Calculated properties

We ran r2SCAN on the (100) surface plane of FeMoTa4 [P4/mmm, No. 123] (terminated by Ta2Mo over Ta2Fe and, on the other side, terminated by Ta2Fe over Ta2Mo) and found that its mean surface energy is 3.17 J/m² and its mean tensile surface stress averaged over directions is 2.2 N/m.